DFT results

[rigid-ion Morse (force field)] spinel Ni2GeO4, -2% biaxial strain in the (001) plane: energy relative to the unstrained structure = 7.612 meV per atom, average in-plane stress (tensile positive) = -6.247 GPa